Computed values

| crystal | symmetry | theory | remark | result |
|---|---|---|---|---|
| CaC2-type barium peroxide | - | OFR2 | - | volume of the conventional unit cell 96.72 Å³; number of atoms in the cell 6 |
| WNbCo$_6$ | P-6m2 | DFT-PBE | - | volume of the conventional unit cell 93.88 Å³; number of formula units Z 1 |
| Hf$_4$MoC$_4$ | I4/m | DFT-r2SCAN | - | volume of the conventional unit cell 237.4 Å³; number of formula units Z 2; volume per atom 13.19 Å³ |
| TlAlSe2 | I4/mcm | DFT-r2SCAN | - | volume of the conventional unit cell 426.1 Å³; number of atoms in the cell 16 |
| B2 AuMn | Pm-3m | DFT-PBE | not the ground state | volume of the conventional unit cell 33.22 Å³; number of atoms in the cell 2 |
| CsK$_2$I$_3$ | P-3m1 | DFT-HSE06 | - | volume of the conventional unit cell (6 atoms) 299.8 Å³ |
| TiSiTe | P4/nmm | rev-vdW-DF2 | - | volume of the conventional unit cell 118.5 Å³; number of formula units Z 2; volume per atom 19.75 Å³ |
| In$_6$AlGaP$_2$Sb$_6$ | Imm2 | DFT-PBEsol | - | volume of the conventional unit cell 984.7 Å³; number of atoms in the cell 32 |
| Cd$_6$S$_5$Se | R3m | PET-OMAD-S (machine-learned potential) | - | volume of the conventional unit cell (hexagonal axes, Z = 3) 910.2 Å³ |
| cesium nickel chloride | P6$_3$/mmc | DFT-PBE | - | volume of the conventional unit cell (Z = 2) 282.3 Å³ |
| Zn$_2$Cd$_3$S$_4$Te | I-4m2 | DFT-PBEsol | - | volume of the conventional unit cell 479.4 Å³; number of formula units Z 2; volume per atom 23.97 Å³ |
| La$_5$Y$_3$Sb$_8$ | R-3m | PET-OMAD-S+D3(BJ) (machine-learned potential) | - | volume of the conventional unit cell (hexagonal axes) 1470 Å³; number of formula units Z 3 |
| TiCo$_4$Ag$_3$ | I4/mmm | DFT-PBEsol | doubtful | volume of the conventional unit cell 212.8 Å³; number of formula units Z 2; volume per atom 13.30 Å³ |
| Y$_3$ScAg$_2$ | P4/mmm | DFT-r2SCAN | - | volume of the conventional unit cell (Z = 1) 155.3 Å³ |
| wurtzite-stannite copper cadmium germanium sulfide | - | SCAN | - | volume of the conventional unit cell (Z = 2) 315.0 Å³ |
| Sc3Hf2N | R-3m | DFT-r2SCAN | - | volume of the conventional unit cell (hexagonal axes, Z = 6) 700.6 Å³ |